Computed values

| crystal | symmetry | method | remark | result | experiment |
|---|---|---|---|---|---|
| cubic Cu<sub>12</sub>Al(111) surface | #204 | r2SCAN | - | surface energy 1.59 J/m2 | - |
| orthorhombic nickel antimony sulfide | #31 | r2SCAN | - | shear modulus 46.6 GPa; Young's modulus 120 GPa; Poisson ratio 0.29; density 6.50 g/cm³; hydrostatic bulk modulus 93.8 GPa; universal anisotropy index 0.09 | NiSbS (ullmannite, P213): density = 6.65 g/cm³ (specific gravity of mineral) |
| SnP2O6 | Cc | r2SCAN | - | mean Bader basin volume (Sn) 25.6 Å³; mean Bader basin volume (P) 3.0 Å³; mean Bader basin volume (O) 17.4 Å³ | - |
| Ba2UMnO6 | Fm-3m | r2SCAN | doubtful: the cell is unstable against strain in DFT | bulk modulus 117 GPa | - |